First-principles data

formula & space group & theory & result \\
\hline
Sc2Cu2Ge3 & Cmcm & r²SCAN & mean Sc Bader volume 11.7 Å^3; mean Cu Bader volume 13.7 Å^3; mean Ge Bader volume 21.3 Å^3 \\
CdGe$_2$O$_5$ & P$\bar{1}$ & HSE06 & calculated min. direct gap 3.71 eV; calculated energy gap including spin-orbit interaction 3.56 eV \\